[AM05] Au2Ga (Fm-3m): unit-cell volume = 220.0 Å³, number of atoms in the cell = 12
[DFT (PBEsol)] magnesium pyrovanadate (Mg2V2O7) (C2/m): unit cell volume (Z = 2) = 264.9 Å³, volume per atom = 12.04 Å³
[DFT (r2SCAN)] titanium vanadium carbide TiVC (R-3m): unit cell volume (hexagonal axes) = 214.4 Å³, number of formula units Z = 6
[DFT (r2SCAN)] lead zinc tin sulfide PbZn17Sn2S17 (P3m1): unit cell volume (Z = 1) = 766.6 Å³
[DFT (PBE)] WSnGe2O8 (P2/m): conventional cell volume = 135.0 Å³, number of formula units Z = 1
[HSEsol] ZnAl2Sb2Te (Imm2): volume of the conventional unit cell (Z = 2) = 342.2 Å³
[DFT (r2SCAN)] lanthanum platinum arsenide LaPtAs (P6_3/mmc): unit cell volume (12 atoms) = 270.4 Å³
[MACE-MPA-0 (machine-learned potential)] TiMnPd6 intermetallic (P4/mmm): cell volume V = 122.7 Å³, number of atoms in the cell = 8, volume per atom = 15.33 Å³
[MACE-MPA-0 (machine-learned potential)] Hf2Al5Ga intermetallic (C222): volume of the unit cell = 269.3 Å³, number of formula units Z = 2
[vdW-DF] strontium tin telluride SrSnTe2 (Cm): volume of the conventional unit cell (8 atoms) = 309.6 Å³, volume per atom = 38.70 Å³
[SevenNet-0 (machine-learned potential)] iron titanium arsenide FeTiAs (P-62m) (remark: doubtful: it relaxed to a cell whose proportions differ from the given one's by over 8%): unit cell volume = 121.4 Å³, number of atoms in the cell = 9
[optB88-vdW] tetragonal WSi2 (I4/mmm): unit-cell volume (Z = 2) = 83.32 Å³
[DFT (PBE)] zirconium silver antimonide Zr5AgSb3 (P6_3/mcm): unit cell volume = 388.9 Å³, number of formula units Z = 2
[DFT (LDA)] beta-brass (CuZn) (Pm-3m): unit-cell volume = 23.65 Å³, number of formula units Z = 1, volume per atom = 11.82 Å³
[DFT (r2SCAN)] magnesium ruthenium phosphide MgRu2P (Fm-3m): cell volume V (16 atoms) = 204.6 Å³
[vdW-DF3-opt2] hafnium telluride Hf3Te2 (I4/mmm): conventional cell volume = 243.3 Å³, number of atoms in the cell = 10, volume per atom = 24.33 Å³